First-principles data

We ran r2SCAN+U on Fe2Li3O6 (space group #12) and found that its states at the Fermi level is 0.054 per eV per atom.

We ran r2SCAN+rVV10 on P-6m2 MoP(10-11) on Fm-3m MgO(100) and found that its shortest distance across is 2.34 Å and its interface dipole is 1.25 eV.

We ran PBEsol on a (100)-oriented surface of Ge3SeSn2Te4 (space group #44) (8.4 Å thin film) and found that its surface ionization energy is 4.40 eV.

When Mn2AlSi (space group Pmmm) is calculated with r2SCAN, the elastic constant (C11) is 264 GPa, the elastic constant (C12) is 75.5 GPa, the elastic constant (C13) is 11.5 GPa, the elastic constant (C22) is 175 GPa, the elastic constant (C23) is 70.0 GPa and the elastic constant (C33) is 284 GPa.

When KH2PO3S (space group Cm) is calculated with r2SCAN, the isochoric specific heat at 298 K is 0.771 J/(g K).

When the P63/mmc chromium aluminum carbide (0001)/R-3m KNdTe2(10-14) interface is calculated with r2SCAN+rVV10, the shortest distance across is 2.61 Å and the interface dipole is 1.59 eV.

We ran r2SCAN with spin–orbit coupling on conduction electrons in AlInP2 (space group #115) and found that its Seebeck coefficient at 900 K (doping 1e+18 per cm³) is -661 μV/K, its Seebeck coefficient at 900 K (doping 1e+19 per cm³) is -464 μV/K, its Seebeck coefficient at 900 K (doping 1e+20 per cm³) is -273 μV/K and its Seebeck coefficient at 900 K (doping 1e+21 per cm³) is -119 μV/K.

When conduction electrons in C4H5LiO2 (space group #15) is calculated with HSE06 with spin–orbit coupling (remark: The electrons are so heavy that they may hop rather than move in bands, which the calculation assumes), the Seebeck coefficient at 300 K (doping 1e+18 per cm³) is -749 μV/K, the Seebeck coefficient at 300 K (doping 1e+19 per cm³) is -551 μV/K, the Seebeck coefficient at 300 K (doping 1e+20 per cm³) is -352 μV/K and the Seebeck coefficient at 300 K (doping 1e+21 per cm³) is -154 μV/K.